Simulation summary

fluorite-type CoSi₂ (#225), uniaxially strained by -1% along [001] / DFT-PBEsol / room-temperature resistivity: 9.0 μΩ-cm; vs experimental value: unstrained CoSi2 (Fm-3m): resistivity = 15 μΩ cm (single crystal, 298 K, high residual resistivity from defects)
K₂HfTe₃ (#193) / r2SCAN+rVV10 (remark: without LO-TO splitting) / top zone-centre optical mode: 169 cm^-1